First-principles data

ferroelectric orthorhombic ZrO2 (100) with a HfSiS (001) overlayer / r2SCAN+rVV10 (remark: this method failed a lab check: work of separation) / work of separation 1.95 J/m²
Bi2GeO5 (110) with an Al (100) overlayer / r2SCAN+rVV10 (remark: this method failed a lab check: work of separation) / work of separation 2.28 J/m²